Computed values

crystal & symmetry & method & formation enthalpy [eV per atom] \\
\hline
LiCo2F6 & C2 & r2SCAN+U & -2.5 \\
Pd1 Si2 Ti1 & P4/mmm & r²SCAN & -0.5 \\